Computed values

crystal; symmetry; theory; result
Ca2Cu2Sn3; C2/m, no. 12; DFT-r2SCAN; "cell volume (Z = 2) 319.5 Å³; volume per atom 22.82 Å³"
W2VSi6; Fmmm; DFT-PBEsol; "cell volume (36 atoms) 471.9 Å³; volume per atom 13.11 Å³"
AuLi2; Immm, no. 71; DFT-r2SCAN; cell volume (6 atoms) 89.73 Å³
SrRhGa2; R-3m, no. 166; DFT-r2SCAN; "cell volume (hexagonal axes) 263.4 Å³; number of atoms in the cell 12"
BeCu2GeS4; I-4, no. 82; DFT-PBEsol; "cell volume 271.2 Å³; number of formula units Z 2; volume per atom 16.95 Å³"
MgPt4Sn; F-43m; DFT-PBE; "cell volume 436.0 Å³; number of atoms in the cell 24"
YTi2Co2; Fmmm, no. 69; DFT-r2SCAN; "cell volume (Z = 4) 334.6 Å³; volume per atom 16.73 Å³"
Zr3SiO8; I-42m; DFT-r2SCAN; cell volume (Z = 2) 257.9 Å³